Computed values

* Cr2Ir5Au (I4/mmm): DFT (LDA) (remark: doubtful: it includes the strain energy of another functional's geometry) enthalpy of mixing ΔH_mix from the Pm-3m end members CrIr3 and CrAu3 151.5 meV atom⁻¹